Calculated properties

PBE0 gives cubic Laves phase GdFe₂ a spin moment of Gd of 7.79 μB and a spin moment of Fe of 2.99 μB.